Compound & Symmetry & Theory & Theoretical bandgap [eV] \\
\hline
CaAl$_2$Se$_2$S$_2$ & No. 40 & hybrid DFT (HSE06) & 4.04 \\